Simulation summary

formula, space group, system, functional, result
alpha-NbPd3, -, "XPS Pd 3d signal, reference: palladium, in space group 225", r2SCAN, binding energy from the Fermi level 336.44 eV; binding energy shift 1.36 eV; initial state part of the shift 0.87 eV; screening part of the shift 0.49 eV
cubic titanium carbide, -, XPS Ti 2p3/2 signal, HSE06, binding energy from the Fermi level 454.52 eV
hcp iron, -, "XPS Fe 2p signal, reference: LaFePO, in space group 129", r2SCAN, binding energy from the Fermi level 707.12 eV; binding energy shift 0.32 eV; initial state part of the shift 0.21 eV; screening part of the shift 0.11 eV
Ni7PtSi8, "P-1, #2", "XPS Pt 4f signal, reference: platinum, in space group 225", r2SCAN, binding energy from the Fermi level 73.21 eV; binding energy shift 2.14 eV; initial state part of the shift 1.34 eV; screening part of the shift 0.80 eV
sudovikovite (platinum diselenide), -, XPS Pt 4f7/2 signal, HSE06, binding energy from the Fermi level 72.05 eV
BaNi2P2, "I4/mmm, #139", "XPS Ni 2p signal, reference: NiAl, in space group 221", r2SCAN, binding energy from the Fermi level 852.84 eV; binding energy shift 0.04 eV; initial state part of the shift 0.26 eV; screening part of the shift -0.22 eV
Pd3Zn2Al, "P-3m1, #164", "XPS Al 2p signal, reference: aluminium, in space group 225", r2SCAN, binding energy from the Fermi level 72.87 eV; binding energy shift 0.17 eV; initial state part of the shift -0.08 eV; screening part of the shift 0.25 eV
hexagonal vanadium disilicide, -, "XPS V 2p signal, reference: vanadium, in space group 229", r2SCAN, binding energy from the Fermi level 512.37 eV; binding energy shift 0.27 eV; initial state part of the shift 0.31 eV; screening part of the shift -0.04 eV